First-principles data

When monoclinic LiFeF4 in C2/c is calculated with r²SCAN+U, the distance to the next valence band of its spin is 0.00 eV.
When Nb5Pd4As4 in I4/m is calculated with r2SCAN meta-GGA, the interband ε2 (0.5 eV) is 58, the interband ε2 (0.75 eV) is 52, the interband ε2 (1 eV) is 40, the interband ε2 (1.25 eV) is 38, the interband ε2 (1.5 eV) is 27 and the interband ε2 (2 eV) is 20.
We ran optB88-vdW on trigonal Al6NP5 in P3m1 (remark: doubtful: it includes the strain energy of another functional's geometry) and found that its formation energy is -0.75 eV/atom.
We ran r2SCAN meta-GGA on tetragonal Sr4InO5 in I4 and found that its magnetic moment is 0.00 μB/atom.
When tetragonal NiAgZn6 in P4/mmm is calculated with r2SCAN meta-GGA, the mean Bader basin volume (Ni) is 13.2 Å³, the mean Bader basin volume (Ag) is 17.5 Å³ and the mean Bader basin volume (Zn) is 13.1 Å³.
When In2Ga3P3S3 in Pmm2 is calculated with r2SCAN meta-GGA, the static dielectric constant is 13.0.
We ran r²SCAN+rVV10 on KHg5Br11 in C2/m and found that its formation energy is -0.71 eV/atom.
We ran r²SCAN+rVV10 on monoclinic Rb2KTlI4 in P2/m and found that its electron mass (along b) is 0.33 m_e, its electron mass (at 7° from the normal to the ab plane) is 0.66 m_e and its electron mass (at 7° from a) is 1.8 m_e.
We ran r2SCAN meta-GGA on a neutral oxygen vacancy in rhombohedral PdPt3Sc4O14 in R-3m and found that its change of the net moment by a vacancy is 0.00 μB.
When monoclinic Ba4Mg(CN2)4F2 in P2_1/c is calculated with r2SCAN meta-GGA, the formation energy is -1.44 eV/atom.
When tetragonal RbAgC2 in P4_2/mmc is calculated with DFT (PBEsol), the volume is 26.2 Å³/atom.
When Rh3GaB in P63/mmc is calculated with r2SCAN meta-GGA, the formation energy is -0.36 eV/atom.
We ran r2SCAN meta-GGA on trigonal HfZr2Se3Te3 in P31m and found that its density of states within about 0.4 eV of the Fermi level is 0.181 states/eV per atom.
We ran r²SCAN+D3(BJ) on orthorhombic GaNbF8 in Amm2 (on the lattice of InNbF8) and found that its median energy of the optical transitions is 10.02 eV.
When a neutral gallium vacancy in trigonal ordered AgGa0.5Al0.5O2 in P-3m1 (Ga-rich) is calculated with r2SCAN meta-GGA, the formation energy is 8.65 eV.
We ran r2SCAN meta-GGA on Li3Gd(BO3)2 in P21/c (at 300 K) and found that its median free path (heat carriers) is 33 nm, its median speed (heat carriers) is 3.0 km/s and its median lifetime (heat carriers) is 11 ps.